Calculated properties

Within SevenNet-l3i5+D3(BJ) (machine-learned potential), antifluorite potassium selenide is found to have a unit cell volume (Z = 4) of 439.1 Å³.
rock-salt scandium monosulfide in Fm$\bar{3}$m was studied in PBEsol, where its unit cell volume (8 atoms) equals 136.3 Å³.
Within PBE, NaCuMnSe$_2$ in P2$_1$/m is found to have a unit cell volume of 209.2 Å³ and a number of atoms in the cell of 10.
Within LDA, ZnIn$_2$Se$_4$ (zinc indium selenide) in P$\bar{4}$2m is found to have a unit cell volume (7 atoms) of 179.2 Å³ and a volume per atom of 25.60 Å³.
NaCu$_4$Se$_3$S in P3m1 was studied in PET-OMat-S (machine-learned potential), where its unit cell volume equals 171.7 Å³ and its number of atoms in the cell equals 9.
Within WC, NaMgSb in P4/nmm is found to have a unit cell volume of 162.8 Å³ and a number of formula units Z of 2.
MnO (manganese(II) oxide) in P4$_2$/mmc was studied in LDA (remark: not the ground state), where its unit cell volume (Z = 2) equals 40.15 Å³.
Zn$_{11}$SnTe$_8$Se$_4$ in P1 was studied in r2SCAN+rVV10, where its unit cell volume equals 645.1 Å³, its number of formula units Z equals 1 and its volume per atom equals 26.88 Å³.
Within r2SCAN+SOC, Mg$_2$Pt in I4/mcm is found to have a unit cell volume of 224.5 Å³ and a number of atoms in the cell of 12.
MgCoO2 in P3m1 was studied in CHGNet 0.3.0 (machine-learned potential) (remark: not the ground state), where its unit cell volume equals 98.12 Å³ and its number of formula units Z equals 2.
Within r2SCAN, BaSn$_2$S$_3$ in C2/c is found to have a unit cell volume (Z = 4) of 773.7 Å³.
Within r2SCAN, Ga$_3$BN$_3$P in P3m1 is found to have a unit cell volume (Z = 1) of 92.66 Å³.
Within vdW-DF-C09, ZnLaSn in I4/mmm is found to have a unit cell volume (12 atoms) of 305.9 Å³.
Ga$_4$P$_3$As in Pm was studied in GFN1-xTB (tight binding), where its unit cell volume equals 182.8 Å³ and its number of formula units Z equals 1.
CrS (chromium(II) sulfide) in P6$_3$/mmc was studied in HSEsol (remark: not the ground state; doubtful), where its unit cell volume equals 64.78 Å³, its number of atoms in the cell equals 4 and its volume per atom equals 16.20 Å³.
Within SevenNet-l3i5 (machine-learned potential), CuNbO3 in R-3c is found to have a unit cell volume (hexagonal axes) of 343.5 Å³, a number of formula units Z of 6 and a volume per atom of 11.45 Å³.
Within mBEEF, ZrNbAl in I4/mmm is found to have a unit cell volume of 229.7 Å³, a number of formula units Z of 4 and a volume per atom of 19.14 Å³.
Within LAK, Heusler Ni2MnSn in Fm-3m is found to have a unit cell volume (Z = 4) of 230.9 Å³.
Within PET-MAD-S 1.6 (machine-learned potential), AuCuBr$_6$ in R$\bar{3}$ is found to have a unit cell volume (hexagonal axes) of 643.9 Å³ and a number of atoms in the cell of 24.
Within r2SCAN+rVV10, ordered Sn$_{0.1}$Ge$_{0.9}$ in Cm is found to have a unit cell volume of 474.0 Å³, a number of atoms in the cell of 20 and a volume per atom of 23.70 Å³.
SbAsS$_3$ in C2 was studied in r2SCAN+rVV10, where its unit cell volume equals 504.2 Å³ and its number of formula units Z equals 4.
Within r2SCAN, GdCu$_3$O$_3$ in Im$\bar{3}$ is found to have a unit cell volume (Z = 8) of 763.3 Å³.
SrPd$_2$SnP in Fmm2 was studied in PET-MAD-S 1.6 (machine-learned potential), where its unit cell volume equals 416.0 Å³ and its number of atoms in the cell equals 20.
MnFe$_5$Co$_6$ in Immm was studied in r2SCAN, where its unit cell volume equals 276.0 Å³, its number of atoms in the cell equals 24 and its volume per atom equals 11.50 Å³.
Within PBE+D3(BJ), YMoSe$_3$ in P3m1 is found to have a unit cell volume (Z = 1) of 127.9 Å³ and a volume per atom of 25.59 Å³.
SrScNiAs$_2$ in I$\bar{4}$m2 was studied in SCAN+rVV10, where its unit cell volume (10 atoms) equals 211.5 Å³.
B8 aluminum phosphide was studied in GFN1-xTB (tight binding), where its unit cell volume (Z = 2) equals 70.21 Å³.
Within r2SCAN, BeSnAsP in I2$_1$2$_1$2$_1$ is found to have a unit cell volume of 336.3 Å³ and a number of formula units Z of 4.
Heusler Ru$_2$MnGa in Fm$\bar{3}$m was studied in r2SCAN, where its unit cell volume equals 211.7 Å³ and its number of atoms in the cell equals 16.
AlInC3N6 in R3c was studied in r2SCAN, where its unit cell volume (hexagonal axes) equals 809.7 Å³ and its number of formula units Z equals 6.
Within r2SCAN, Ti5Si4 in Pnma is found to have a unit cell volume (Z = 4) of 542.9 Å³.
Within PBEsol, Y$_4$TeSe$_3$F$_4$ in Cm is found to have a unit cell volume of 513.0 Å³ and a number of atoms in the cell of 24.